Task: estimate the HSE06 hybrid DFT result for CaZnCdTeO6 [R3, rhombohedral].
Answer: cell volume V (hexagonal axes) 375.0 Å³ and number of atoms in the cell 30

Q: What does r2SCAN+rVV10 give for Ag6Au2Te3S [Imm2, orthorhombic]?
A: The cell volume V is 1100 Å³ and the number of formula units Z is 4.